{"formula": "InAlPAs", "sg": "R3m, rhombohedral", "xc": "PET-OMat-S (machine-learned potential)", "cell volume (hexagonal axes) [Å³]": 598.4, "number of formula units Z": 6, "volume per atom [Å³]": 24.93}